DFT results

Ca4Al6O12Te [I-43m], at 600 K | DFT (r2SCAN) | upper cut-off frequency enclosing 50% of the integrated spectral thermal conductivity κ(ω) for 100 nm grains: 112 cm-1 | upper cut-off frequency enclosing 90% of the integrated spectral thermal conductivity κ(ω) for 100 nm grains: 487 cm-1
monoclinic ZnTeO₄ [C2/c], 600 K | DFT (r2SCAN) | upper cut-off frequency enclosing 50% of the integrated spectral thermal conductivity κ(ω) for 100 nm grains: 68 cm-1 | upper cut-off frequency enclosing 90% of the integrated spectral thermal conductivity κ(ω) for 100 nm grains: 291 cm-1
triclinic Dy₂Cu(SO₄)₂(TeO₃)₂ [P-1], 600 K | DFT (r2SCAN) | upper cut-off frequency enclosing 50% of the integrated spectral thermal conductivity κ(ω) for 100 nm grains: 49 cm-1 | upper cut-off frequency enclosing 90% of the integrated spectral thermal conductivity κ(ω) for 100 nm grains: 408 cm-1
tetragonal In₂Te₅ [I4/m], 600 K | r2SCAN+rVV10 | upper cut-off frequency enclosing 50% of the integrated spectral thermal conductivity κ(ω) for 100 nm grains: 31 cm-1 | upper cut-off frequency enclosing 90% of the integrated spectral thermal conductivity κ(ω) for 100 nm grains: 70 cm-1
rhombohedral Cr2S3 [R-3], at 600 K | DFT (r2SCAN) | upper cut-off frequency enclosing 50% of the integrated spectral thermal conductivity κ(ω) for 100 nm grains: 92 cm-1 | upper cut-off frequency enclosing 90% of the integrated spectral thermal conductivity κ(ω) for 100 nm grains: 178 cm-1
rhombohedral Sn₃W(PO₄)₆ [R3], 300 K | DFT (r2SCAN) | upper cut-off frequency enclosing 50% of the integrated spectral thermal conductivity κ(ω) for 100 nm grains: 66 cm-1
trigonal CuScS₂ [P3m1], 600 K | DFT (r2SCAN) | upper cut-off frequency enclosing 50% of the integrated spectral thermal conductivity κ(ω) for 100 nm grains: 61 cm-1 | upper cut-off frequency enclosing 90% of the integrated spectral thermal conductivity κ(ω) for 100 nm grains: 178 cm-1
triclinic SrMgV(PO₄)₂ [P-1], 300 K | r2SCAN+U | upper cut-off frequency enclosing 50% of the integrated spectral thermal conductivity κ(ω) for 100 nm grains: 66 cm-1 | upper cut-off frequency enclosing 90% of the integrated spectral thermal conductivity κ(ω) for 100 nm grains: 216 cm-1
orthorhombic Tm(SeO₃)Cl [Pnma], 600 K | DFT (r2SCAN) | upper cut-off frequency enclosing 50% of the integrated spectral thermal conductivity κ(ω) for 100 nm grains: 47 cm-1 | upper cut-off frequency enclosing 90% of the integrated spectral thermal conductivity κ(ω) for 100 nm grains: 196 cm-1
cubic TbPtSb [F-43m], 300 K | DFT (r2SCAN) | upper cut-off frequency enclosing 50% of the integrated spectral thermal conductivity κ(ω) for 100 nm grains: 70 cm-1 | upper cut-off frequency enclosing 90% of the integrated spectral thermal conductivity κ(ω) for 100 nm grains: 147 cm-1
cubic AgZnCr₄Se₈ [F-43m], 600 K | DFT (r2SCAN) | upper cut-off frequency enclosing 50% of the integrated spectral thermal conductivity κ(ω) for 100 nm grains: 43 cm-1 | upper cut-off frequency enclosing 90% of the integrated spectral thermal conductivity κ(ω) for 100 nm grains: 123 cm-1
monoclinic Ni₃Se₄O₁₀Cl₂ [C2/m], 300 K | r2SCAN+U | upper cut-off frequency enclosing 50% of the integrated spectral thermal conductivity κ(ω) for 100 nm grains: 49 cm-1
hexagonal Ba₂Ag₂AsP [P-6m2], 600 K | r2SCAN+rVV10 | upper cut-off frequency enclosing 50% of the integrated spectral thermal conductivity κ(ω) for 100 nm grains: 54 cm-1 | upper cut-off frequency enclosing 90% of the integrated spectral thermal conductivity κ(ω) for 100 nm grains: 98 cm-1
rhombohedral RbTi₂(PO₄)₃ [R-3c], 600 K | DFT (r2SCAN) | upper cut-off frequency enclosing 50% of the integrated spectral thermal conductivity κ(ω) for 100 nm grains: 164 cm-1 | upper cut-off frequency enclosing 90% of the integrated spectral thermal conductivity κ(ω) for 100 nm grains: 414 cm-1
β-FeSO₄, 300 K | r2SCAN+U | upper cut-off frequency enclosing 50% of the integrated spectral thermal conductivity κ(ω) for 100 nm grains: 76 cm-1 | upper cut-off frequency enclosing 90% of the integrated spectral thermal conductivity κ(ω) for 100 nm grains: 205 cm-1
orthorhombic Sr₂Ga₂O₅ [Pbca], 300 K | DFT (r2SCAN) | upper cut-off frequency enclosing 50% of the integrated spectral thermal conductivity κ(ω) for 100 nm grains: 48 cm-1 | upper cut-off frequency enclosing 90% of the integrated spectral thermal conductivity κ(ω) for 100 nm grains: 169 cm-1